According to DD-r2SCANH, Zn$_2$HgSSe$_2$ (Cm) has a calculated largest energy gap near the Fermi level of 1.646 eV and a calculated energy gap between occupied and unoccupied states of 1.646 eV.
According to DFT-HSE06, the point defect $\mathrm{Sn_{In}}$ in InGd$_3$O$_6$ (Cmc2$_1$) (1 in 4) (remark: doubtful: the cell isn't fully relaxed) has a calculated largest energy gap near the Fermi level of 2.349 eV, a calculated energy gap between occupied and unoccupied states of 0.893 eV, a M$_{tot}$ per cell of 85 μ_B and a highest spin magnetic moment among all atomic sites of 6.948 μ_B.
At the HSE06+D3(BJ) level, the point defect $\mathrm{N_{O}}$ (2-fold site) in CaP$_2$O$_4$H$_4$ (C2/c) (1 in 16) shows a calculated largest energy gap near the Fermi level of 3.378 eV, a calculated energy gap between occupied and unoccupied states of 2.897 eV, a M$_{tot}$ per cell of 1 μ_B and a highest spin magnetic moment among all atomic sites of 0.550 μ_B.
At the DFT-HSE06 level, CaMn2SnO6 (R3) shows a calculated largest energy gap near the Fermi level of 2.132 eV, a calculated energy gap between occupied and unoccupied states of 2.132 eV and a highest spin magnetic moment among all atomic sites of 4.325 μ_B.